Calculated properties

When Si3Sb4 in P-43m is calculated with DFT (PBEsol), the DOS within ~0.2 eV of EF is 0.177 states/eV per atom, the isotropic shear modulus μ (Hill approximation) is 23.76 GPa, the E_Hill is 61.31 GPa, the stiffness matrix element C11 is 75.03 GPa, the stiffness matrix element C12 is 35.56 GPa and the stiffness matrix element C44 is 26.89 GPa. We ran HSE06 + SOC on electrons in Cu2HgGeSe2S2 in C2 and found that its 900 K Seebeck coefficient when doped to 1e+18 carriers per cubic centimeter is -354 μV/K, its 900 K Seebeck coefficient when doped to 1e+19 carriers per cubic centimeter is -192 μV/K and its 900 K Seebeck coefficient when doped to 1e+20 carriers per cubic centimeter is -102 μV/K. When NbP₂ in C2/m, #12 is calculated with DFT (r2SCAN), the C44 is 136 GPa, the C55 is 108 GPa, the C66 is 97.4 GPa, the C15 is -1.8 GPa, the C25 is 12.6 GPa and the C35 is 1.3 GPa. When the (0001) surface of CaPd9Hg2 in R-3m is calculated with DFT (r2SCAN), the E_surf is 0.99 J m-2.